Within r²SCAN, V3SiC2 (P63/mmc) is found to have an interband ε_2 at 3 eV of 16 and an interband ε_2 at 5 eV of 14.
SnHf4Te5 (C2/m) was studied in r2SCAN+rVV10, where its interband ε_2 at 0.5 eV equals 12, its interband ε_2 at 0.75 eV equals 9.4, its interband ε_2 at 1 eV equals 11, its interband ε_2 at 1.25 eV equals 16, its interband ε_2 at 1.5 eV equals 14 and its interband ε_2 at 2 eV equals 12.
Within r²SCAN, BiHfSnO6 (P42nm) is found to have an interband ε_2 at 3 eV of 1.3 and an interband ε_2 at 5 eV of 2.6.
Within r²SCAN, Ga3NiBa (I4mm) is found to have an interband ε_2 at 0.5 eV of 54, an interband ε_2 at 0.75 eV of 40, an interband ε_2 at 1 eV of 42, an interband ε_2 at 1.25 eV of 29, an interband ε_2 at 1.5 eV of 25 and an interband ε_2 at 2 eV of 13.